Computed values

Formula & Symmetry & Case & Functional & Remark & Result \\
\hline
Se$_5$Te & C2 & Te-site vacancy (VTe) & r2SCAN+rVV10 with HSE06 band edges & further charges may be stable; From another starting structure this defect rearranged the whole cell, so a lower form exists, its energies are upper limits, and its levels may be wrong & zero phonon line (electron capture at charge -1) 0.71 eV; relaxation energy (electron capture at charge -1) 0.20 eV; mean phonon energy (electron capture at charge -1) 10 meV; lower bound on the Huang Rhys factor (electron capture at charge -1) 20.5; classical barrier to nonradiative capture (electron capture at charge -1) 0.33 eV; emission peak if radiative (electron capture at charge -1) 0.51 eV \\
Li$_5$O$_4$Tl & P4$_2$/nmc & Dy incorporated on the Tl sublattice (DyTl) & r2SCAN with HSE06 band edges & - & zero phonon line (electron capture at charge +1) 2.42 eV; relaxation energy (electron capture at charge +1) 1.14 eV; mean phonon energy (electron capture at charge +1) 50 meV; lower bound on the Huang Rhys factor (electron capture at charge +1) 22.7; classical barrier to nonradiative capture (electron capture at charge +1) 0.36 eV; emission peak if radiative (electron capture at charge +1) 1.28 eV \\
defect chalcopyrite Ga$_2$S$_4$Zn & - & Zn-on-Ga antisite (ZnGa), site 2b at 0 0 0.5 & r2SCAN with HSE06 band edges & further charges may be stable & zero phonon line (electron capture at charge 0) 2.80 eV; relaxation energy (electron capture at charge 0) 0.51 eV; mean phonon energy (electron capture at charge 0) 24 meV; lower bound on the Huang Rhys factor (electron capture at charge 0) 21.0; classical barrier to nonradiative capture (electron capture at charge 0) 2.55 eV; emission peak if radiative (electron capture at charge 0) 2.29 eV \\
Ca$_3$S$_2$Se & P$\bar{3}$m1 & N incorporated on the Se sublattice (NSe) & r2SCAN with HSE06 band edges & - & zero phonon line (electron capture at charge 0) 1.95 eV; relaxation energy (electron capture at charge 0) 0.89 eV; mean phonon energy (electron capture at charge 0) 26 meV; lower bound on the Huang Rhys factor (electron capture at charge 0) 35.0; classical barrier to nonradiative capture (electron capture at charge 0) 0.31 eV; emission peak if radiative (electron capture at charge 0) 1.05 eV \\
KNdS$_2$ & R$\bar{3}$m & Mg incorporated on the Nd sublattice (MgNd) & r2SCAN+rVV10 with HSE06 band edges & further charges may be stable & zero phonon line (electron capture at charge 0) 2.39 eV; relaxation energy (electron capture at charge 0) 0.98 eV; mean phonon energy (electron capture at charge 0) 24 meV; lower bound on the Huang Rhys factor (electron capture at charge 0) 40.2; classical barrier to nonradiative capture (electron capture at charge 0) 0.50 eV; emission peak if radiative (electron capture at charge 0) 1.40 eV \\
coesite (SiO2) & C2/c & interstitial Si & r2SCAN with HSE06 band edges & - & zero phonon line (hole capture at charge 0) 4.19 eV; relaxation energy (hole capture at charge 0) 1.72 eV; mean phonon energy (hole capture at charge 0) 75 meV; lower bound on the Huang Rhys factor (hole capture at charge 0) 23.1; classical barrier to nonradiative capture (hole capture at charge 0) 0.89 eV; emission width at 300 K (hole capture at charge 0) 0.89 eV \\
A-type O$_3$Y$_2$ & P$\bar{3}$m1 & Mg incorporated on the Y sublattice (MgY) & r2SCAN with HSE06 band edges & further charges may be stable & zero phonon line (electron capture at charge 0) 4.73 eV; relaxation energy (electron capture at charge 0) 1.43 eV; mean phonon energy (electron capture at charge 0) 46 meV; lower bound on the Huang Rhys factor (electron capture at charge 0) 31.2; classical barrier to nonradiative capture (electron capture at charge 0) 1.92 eV; emission peak if radiative (electron capture at charge 0) 3.31 eV \\
ferroelectric LiO$_3$Ta & - & N interstitial defect ($\mathrm{N_{i}}$) & DD-RSH-CAM & - & zero phonon line (electron capture at charge +3) 3.69 eV; mean phonon energy (electron capture at charge +3) 113 meV; classical barrier to nonradiative capture (electron capture at charge +3) 0.50 eV; emission peak if radiative (electron capture at charge +3) 1.89 eV \\
MgZn7O8 & P3m1 & O vacancy, site 1b at 1/3 2/3 0.88 & r2SCAN with HSE06 band edges & further charges may be stable & zero phonon line (electron capture at charge +1) 1.44 eV; relaxation energy (electron capture at charge +1) 1.06 eV; mean phonon energy (electron capture at charge +1) 24 meV; lower bound on the Huang Rhys factor (electron capture at charge +1) 43.7; classical barrier to nonradiative capture (electron capture at charge +1) 0.03 eV \\
H$_4$K$_2$Mg & I4/mmm & native Mg interstitial ($\mathrm{Mg_{i}}$) & r2SCAN with HSE06 band edges & further charges may be stable & zero phonon line (hole capture at charge +1) 2.86 eV; relaxation energy (hole capture at charge +1) 1.50 eV; emission peak if radiative (hole capture at charge +1) 1.36 eV; emission width at 300 K (hole capture at charge +1) 0.84 eV \\
Ca$_2$O$_4$Pd & Pbam & Li incorporated on the Ca sublattice (LiCa) & r2SCAN with HSE06 band edges & further charges may be stable & zero phonon line (electron capture at charge 0) 1.97 eV; relaxation energy (electron capture at charge 0) 0.46 eV; mean phonon energy (electron capture at charge 0) 63 meV; lower bound on the Huang Rhys factor (electron capture at charge 0) 7.4; classical barrier to nonradiative capture (electron capture at charge 0) 1.21 eV; emission peak if radiative (electron capture at charge 0) 1.50 eV \\
HfO$_2$ & Pca2$_1$ & Na incorporated on the Hf sublattice (NaHf) & r2SCAN with HSE06 band edges & further charges may be stable & zero phonon line (electron capture at charge -2) 4.60 eV; relaxation energy (electron capture at charge -2) 1.33 eV; mean phonon energy (electron capture at charge -2) 53 meV; lower bound on the Huang Rhys factor (electron capture at charge -2) 25.0; classical barrier to nonradiative capture (electron capture at charge -2) 2.02 eV; emission peak if radiative (electron capture at charge -2) 3.28 eV \\
baddeleyite (O$_2$Zr) & - & Au incorporated on the Zr sublattice (AuZr) & HSE & - & zero phonon line (hole capture at charge -2) 3.25 eV; relaxation energy (hole capture at charge -2) 1.26 eV; mean phonon energy (hole capture at charge -2) 65 meV; lower bound on the Huang Rhys factor (hole capture at charge -2) 19.2; classical barrier to nonradiative capture (hole capture at charge -2) 0.79 eV; emission peak if radiative (hole capture at charge -2) 1.99 eV \\
CdIn$_4$P$_4$Se & R3m & P-site vacancy (VP), site 3a at 0 0 0.05 & r2SCAN+rVV10 with HSE06 band edges & further charges may be stable & zero phonon line (electron capture at charge +3) 0.83 eV; relaxation energy (electron capture at charge +3) 0.44 eV; mean phonon energy (electron capture at charge +3) 13 meV; lower bound on the Huang Rhys factor (electron capture at charge +3) 33.8; classical barrier to nonradiative capture (electron capture at charge +3) 0.09 eV; emission peak if radiative (electron capture at charge +3) 0.39 eV \\
monoclinic perovskite BiO$_3$Sc & - & N incorporated on the O sublattice (NO), site 8f at 0.16 0.46 0.37 & r2SCAN with HSE06 band edges & - & zero phonon line (electron capture at charge 0) 2.50 eV; relaxation energy (electron capture at charge 0) 0.83 eV; mean phonon energy (electron capture at charge 0) 46 meV; lower bound on the Huang Rhys factor (electron capture at charge 0) 18.0; classical barrier to nonradiative capture (electron capture at charge 0) 0.84 eV; emission peak if radiative (electron capture at charge 0) 1.67 eV \\
O$_9$P$_2$Ti$_2$ & P$\bar{1}$ & Nd incorporated on the Ti sublattice (NdTi), site 2i at 0.28 0.77 0.15 & r2SCAN with HSE06 band edges & further charges may be stable & zero phonon line (electron capture at charge 0) 3.24 eV; relaxation energy (electron capture at charge 0) 1.36 eV; mean phonon energy (electron capture at charge 0) 84 meV; lower bound on the Huang Rhys factor (electron capture at charge 0) 16.2; classical barrier to nonradiative capture (electron capture at charge 0) 0.65 eV; emission peak if radiative (electron capture at charge 0) 1.88 eV \\
SrCa2BiN & P4/mmm & N vacancy & r2SCAN+rVV10 with HSE06 band edges & further charges may be stable & zero phonon line (hole capture at charge +1) 0.57 eV; relaxation energy (hole capture at charge +1) 0.20 eV; mean phonon energy (hole capture at charge +1) 35 meV; lower bound on the Huang Rhys factor (hole capture at charge +1) 5.8; classical barrier to nonradiative capture (hole capture at charge +1) 0.17 eV; emission peak if radiative (hole capture at charge +1) 0.37 eV \\
AgAlSeTe & I2$_1$2$_1$2$_1$ & Si incorporated on the Al sublattice (SiAl) & r2SCAN+rVV10 with HSE06 band edges & - & zero phonon line (hole capture at charge -1) 1.61 eV; relaxation energy (hole capture at charge -1) 0.69 eV; emission peak if radiative (hole capture at charge -1) 0.92 eV; emission width at 300 K (hole capture at charge -1) 0.45 eV \\
As$_2$BaSr$_2$ & P$\bar{3}$m1 & Co incorporated on the Sr sublattice (CoSr) & r2SCAN+rVV10 with HSE06 band edges & - & zero phonon line (hole capture at charge -1) 1.33 eV; relaxation energy (hole capture at charge -1) 0.30 eV; mean phonon energy (hole capture at charge -1) 16 meV; lower bound on the Huang Rhys factor (hole capture at charge -1) 18.0; classical barrier to nonradiative capture (hole capture at charge -1) 0.90 eV; emission peak if radiative (hole capture at charge -1) 1.03 eV \\
zincblende MgTe & - & Mg-site vacancy (VMg) & r2SCAN+rVV10 with HSE06 band edges & - & zero phonon line (electron capture at charge -1) 1.52 eV; relaxation energy (electron capture at charge -1) 0.48 eV; mean phonon energy (electron capture at charge -1) 25 meV; lower bound on the Huang Rhys factor (electron capture at charge -1) 18.9; classical barrier to nonradiative capture (electron capture at charge -1) 0.57 eV; emission peak if radiative (electron capture at charge -1) 1.04 eV \\
MgGa2SiAs4 & I-42m & As vacancy & r2SCAN with HSE06 band edges & - & zero phonon line (hole capture at charge 0) 0.85 eV; relaxation energy (hole capture at charge 0) 0.41 eV; mean phonon energy (hole capture at charge 0) 16 meV; lower bound on the Huang Rhys factor (hole capture at charge 0) 26.5; classical barrier to nonradiative capture (hole capture at charge 0) 0.12 eV; emission peak if radiative (hole capture at charge 0) 0.44 eV \\
YAG (Al$_5$O$_{12}$Y$_3$) & Ia$\bar{3}$d & Mg incorporated on the Y sublattice (MgY) & HSE & - & zero phonon line (electron capture at charge 0) 5.32 eV; relaxation energy (electron capture at charge 0) 1.39 eV; mean phonon energy (electron capture at charge 0) 66 meV; lower bound on the Huang Rhys factor (electron capture at charge 0) 21.2; classical barrier to nonradiative capture (electron capture at charge 0) 2.78 eV; emission peak if radiative (electron capture at charge 0) 3.93 eV \\
H$_6$MgSr$_2$ & P$\bar{3}$m1 & Cu incorporated on the Mg sublattice (CuMg) & r2SCAN with HSE06 band edges & further charges may be stable & zero phonon line (hole capture at charge -1) 1.94 eV; relaxation energy (hole capture at charge -1) 0.81 eV; mean phonon energy (hole capture at charge -1) 100 meV; lower bound on the Huang Rhys factor (hole capture at charge -1) 8.1; classical barrier to nonradiative capture (hole capture at charge -1) 0.39 eV; emission peak if radiative (hole capture at charge -1) 1.13 eV \\
LiN$_3$Si$_2$ & Cmc2$_1$ & native Si interstitial ($\mathrm{Si_{i}}$) & r2SCAN with HSE06 band edges & - & zero phonon line (electron capture at charge +2) 3.45 eV; relaxation energy (electron capture at charge +2) 1.76 eV; mean phonon energy (electron capture at charge +2) 53 meV; lower bound on the Huang Rhys factor (electron capture at charge +2) 33.4; classical barrier to nonradiative capture (electron capture at charge +2) 0.41 eV; emission peak if radiative (electron capture at charge +2) 1.69 eV \\